Computed values

When hcp Zn (P6₃/mmc, hexagonal) (+2.4% biaxial strain in the (0001) plane) is calculated with PBEsol, the unscreened plasma energy averaged over polarisation directions is 9.326 eV, the ħω_p,ab is 8.156 eV, the unscreened plasma frequency along c is 11.31 eV, the ρ × λ (directional average) is 8.232 10⁻¹⁶ Ω m², the in-plane ρλ product is 9.874 10⁻¹⁶ Ω m² and the ρλ product along [001] is 6.177 10⁻¹⁶ Ω m². When unstrained Zn (P63/mmc) is measured, the plasma energy is 10 eV.
We ran PBE on rhombohedral Sb (R-3m, rhombohedral) (+2% biaxial strain in the (0001) plane) and found that its unscreened plasma energy averaged over polarisation directions is 2.135 eV, its ħω_p,ab is 2.218 eV, its unscreened plasma frequency along c is 1.956 eV, its ρ × λ (directional average) is 89.85 10⁻¹⁶ Ω m², its in-plane ρλ product is 87.22 10⁻¹⁶ Ω m² and its ρλ product along [001] is 95.61 10⁻¹⁶ Ω m².